rock-salt zinc oxide (Fm$\bar{3}$m) was studied in vdW-DF-cx, where its volume of the conventional unit cell (Z = 4) equals 78.59 Å³.
Ca2BiTaO6 (P4/mmm) was studied in r2SCAN, where its unit-cell volume (10 atoms) equals 148.6 Å³ and its volume per atom equals 14.86 Å³.
Within PET-OMAD-S (machine-learned potential), tetragonal cadmium mercury sulfide (CdHg$_2$S$_3$) (I$\bar{4}$m2) is found to have a volume of the unit cell of 301.4 Å³ and a number of atoms in the cell of 12.
hexagonal InC$_3$Te (P$\bar{6}$m2) was studied in r2SCAN+rVV10, where its cell volume V equals 201.2 Å³, its number of formula units Z equals 2 and its volume per atom equals 20.12 Å³.
Within r2SCAN, hexagonal barium palladium arsenide (BaPdAs) (P$\bar{6}$m2) is found to have a unit-cell volume of 78.63 Å³ and a number of formula units Z of 1.
Within HSE06, orthorhombic Sr$_3$SnSeS$_3$ (Pmn2$_1$) is found to have a unit-cell volume of 441.6 Å³ and a number of atoms in the cell of 16.
orthorhombic intermetallic Pt$_5$Cu$_2$In (Pbam) was studied in r2SCAN, where its unit cell volume (16 atoms) equals 239.2 Å³.
Within r2SCAN+rVV10, trigonal Pa$_3$TeBr$_7$ (P3m1) is found to have a cell volume V of 360.9 Å³ and a number of atoms in the cell of 11.
K3AuI2 (I4/mmm) was studied in HSE06, where its unit cell volume (Z = 2) equals 528.3 Å³.
Within r2SCAN+rVV10, ZnB2Se4 (I-4) is found to have a cell volume (Z = 2) of 258.4 Å³.
trigonal Lu$_2$Se$_3$ (lutetium(III) selenide) (P$\bar{3}$m1) was studied in r2SCAN, where its unit cell volume (Z = 1) equals 140.2 Å³.
orthorhombic magnesium gallium silicide (Mg$_3$Ga$_2$Si$_2$) (Immm) was studied in r2SCAN, where its volume of the conventional unit cell equals 270.6 Å³ and its number of formula units Z equals 2.